First-principles data

r2SCAN meta-GGA predicts that Sm4Re3Al5 in C222_1 has a unit cell volume (48 atoms) of 958.6 Å³.
DFT (PBEsol) predicts that NbV5C2As2 in Amm2 has a conventional cell volume (20 atoms) of 243.3 Å³.
r²SCAN+rVV10 predicts that CsI2Cl5 in P-1 has a conventional cell volume (16 atoms) of 527.4 Å³.
DFT (PBEsol) gives Ba2SrS3 in P-3m1 a conventional cell volume of 180.4 Å³ and a number of atoms in the cell of 6.